First-principles data

Crystal, Symmetry, measured, Theory, vib. entropy (50 K) [J/(mol K)], vib. entropy (100 K) [J/(mol K)], vib. entropy (200 K) [J/(mol K)], vib. entropy (298 K) [J/(mol K)], vib. entropy (600 K) [J/(mol K)], vib. entropy (1000 K) [J/(mol K)]
CGdRh3, #221, -, DFT-r2SCAN, 17.5, 58.5, 122.0, 165.5, 248.5, 311.0
CuSScSe, #12, -, DFT-r2SCAN, 12.0, 41.2, 92.4, 128.0, 194.8, 245.2
NPt2Zr4, #227, -, DFT-r2SCAN, 25.2, 78.4, 166.6, 228.2, 344.4, 432.6
C12H26Cl2N2O2, #2, -, r²SCAN+rVV10, 48, 136, 273, 387, 713, 1074
BrCs3O, #194, -, r²SCAN+rVV10, 70.0, 134.0, 211.5, 259.0, 345.0, 408.0
AgO6RhTe, #163, -, DFT-r2SCAN, 15.3, 49.5, 120.6, 181.8, 316.8, 426.6
AuGaS2, #166, -, DFT-r2SCAN, 23.2, 52.4, 100.0, 134.4, 200.0, 250.4
AuBiCaSr, #216, -, r²SCAN+rVV10, 52.4, 104.0, 167.6, 206.0, 275.2, 326.0
B2CdFKO6Zn2, #163, -, DFT-r2SCAN, 26, 87, 196, 281, 463, 615
GaTaO4, Pna21, -, DFT-r2SCAN, 6.0, 24.6, 68.4, 108.0, 195.6, 268.2
AgCu3F7, #2, -, DFT-r2SCAN, 37, 103, 222, 311, 490, 626
Ni3P, #63, Ni3P (I-4): standard entropy = 106.3 J/(mol K) (298 K), DFT-r2SCAN, 5.2, 25.6, 69.2, 102.4, 167.6, 217.6